Simulation summary

When Cr6GaP (space group Pm-3) is calculated with PBEsol+DMFT, the electronic heat capacity coefficient γ is 13.272 mJ/(mol K²).

We ran PBEsol+DMFT on hexagonal HfRuSi (space group P-6m2) and found that its electronic heat capacity coefficient γ is 4.827 mJ/(mol K²).

We ran PBEsol+DMFT on rhombohedral Mg2ScNi9 (space group R-3m) (-1% biaxial strain in the (0001) plane) and found that its electronic heat capacity coefficient γ is 60.44 mJ/(mol K²).

When tetragonal cobalt distannide (CoSn2) (space group I4/mcm) is calculated with PBEsol+DMFT, the electronic heat capacity coefficient γ is 4.980 mJ/(mol K²).

When Ir2Ni2GeSi (space group P4mm) is calculated with PBEsol+DMFT, the electronic heat capacity coefficient γ is 16.698 mJ/(mol K²).

When Ti3AlC (space group Pm-3m) is calculated with PBEsol+DMFT, the electronic heat capacity coefficient γ is 7.580 mJ/(mol K²).

We ran PBEsol+DMFT on tetragonal Hf4TiN5 (space group I4/m) and found that its electronic heat capacity coefficient γ is 11.01 mJ/(mol K²).

We ran PBEsol+DMFT on infinite-layer CaCuO2 (-1% uniaxial strain along [100]) and found that its electronic heat capacity coefficient γ is 3.840 mJ/(mol K²).

When rhombohedral MoBr6 (space group R-3) (at 4 GPa) is calculated with PBEsol+DMFT, the electronic heat capacity coefficient γ is 0.525 mJ/(mol K²).

We ran PBEsol+DMFT on orthorhombic AuPd (space group Pmmn) and found that its electronic heat capacity coefficient γ is 1.582 mJ/(mol K²).

When hexagonal ScMoSnN (space group P63mc) is calculated with PBEsol+DMFT, the electronic heat capacity coefficient γ is 3.284 mJ/(mol K²).

We ran PBEsol+DMFT on orthorhombic Ca2MgCo2 (space group Immm) (on the lattice of Ca2MgRh2) and found that its electronic heat capacity coefficient γ is 47.505 mJ/(mol K²).

We ran PBEsol+DMFT on rhombohedral LiRuO3 (11-20) (space group R3c) (7.5 Å film) and found that its electronic heat capacity coefficient γ is 8.450 mJ/(mol K²).

When the (001) surface of Mo3Al2C (space group P4132) (5.1 Å film) is calculated with PBEsol+DMFT, the electronic heat capacity coefficient γ is 15.900 mJ/(mol K²).

When cubic NiSeS (001) (space group P213) (11.3 Å film) is calculated with PBEsol+DMFT, the electronic heat capacity coefficient γ is 10.911 mJ/(mol K²).

When tetragonal Sc2TaNbGe2 (001) (space group P-4m2) (7.4 Å film) is calculated with PBEsol+DMFT, the electronic heat capacity coefficient γ is 15.252 mJ/(mol K²).